DFT results

At the PET-MAD-S 1.6 (machine-learned potential) level, As1 In3 P1 Sb1 [Cm] shows a unit-cell volume of 353.1 Å³ and a number of formula units Z of 2.
At the r²SCAN+rVV10 level, NaLaS2 [P63/mmc] shows a cell volume of 206.3 Å³, a number of formula units Z of 2 and a volume per atom of 25.79 Å³.
At the optB88-vdW level, SnSe (stannous selenide) [Imm2] shows a conventional cell volume (Z = 2) of 115.2 Å³.
According to r²SCAN+rVV10, La4BiSb3 [I4/mmm] has a cell volume V (16 atoms) of 563.2 Å³.
According to r²SCAN+D3(BJ), Hf2 Nb1 S10 Zr2 [P3m1] has a cell volume of 326.8 Å³, a number of formula units Z of 1 and a volume per atom of 21.79 Å³.
According to PBE, GaAlNAs [Pmm2] has a conventional cell volume (Z = 1) of 66.33 Å³.
At the PBEsol level, Cu1 Lu1 Si1 [P63/mmc] shows a unit cell volume of 101.8 Å³, a number of atoms in the cell of 6 and a volume per atom of 16.96 Å³.
At the r2SCAN level, As12 Ge8 P4 W1 Zn7 [P1] shows a conventional cell volume of 704.0 Å³ and a number of formula units Z of 1.
At the LDA level, gamma'-MoC [P63/mmc] shows a conventional cell volume of 80.72 Å³ and a number of formula units Z of 4.
At the r2SCAN level, I3 O9 Y1 [P21/c] shows a volume of the unit cell of 792.0 Å³ and a number of formula units Z of 4.
At the PBEsol level, MgCrO4 [Cmcm] shows a unit cell volume of 290.1 Å³ and a number of atoms in the cell of 24.
According to SevenNet-0+D3(BJ) (machine-learned potential), Ba2 F14 Sr2 Zn3 [P3] has a cell volume V (Z = 1) of 311.1 Å³.
At the HSE06 level, Pd4SnBi [F-43m] shows a unit cell volume of 440.9 Å³, a number of atoms in the cell of 24 and a volume per atom of 18.37 Å³.
According to rMS-RPBEl, Co7 Ir1 [Fm-3m] has a volume of the unit cell of 368.5 Å³ and a number of atoms in the cell of 32.
At the r2SCAN level, Cu5 Na1 S3 [P6322] shows a volume of the conventional unit cell of 289.8 Å³, a number of atoms in the cell of 18 and a volume per atom of 16.10 Å³.
At the r2SCAN level, B8 Ti3 W4 [Immm] shows a unit cell volume of 299.7 Å³ and a number of formula units Z of 2.